| crystal | symmetry | method | result |
|---|---|---|---|
| Al3NbO6 | P-1 | r2SCAN meta-GGA | net moment per formula unit 0.00 μB |
| LiNbO3-type ZnTiO3 | R3c | r²SCAN+rVV10 | total magnetic moment 0.00 μB per formula unit |
| PbCd2O4 | Pbam | r2SCAN meta-GGA | net moment per formula unit 0.00 μB |
| rutile IrO2 | - | r2SCAN meta-GGA | total spin moment 0.00 μB per formula unit |
| NaBeBO3 | P63/m | r2SCAN meta-GGA | total magnetic moment 0.00 μB per formula unit |
| VO2 | Fd-3m | HSE06 hybrid DFT | magnetic moment 1.00 μB per formula unit |
| Fe3AuB2 | P6/mmm | r2SCAN meta-GGA | magnetic moment per formula unit 0.00 μB |
| TlGa(BO3)2 | R-3 | r²SCAN+rVV10 | magnetic moment per formula unit 0.00 μB |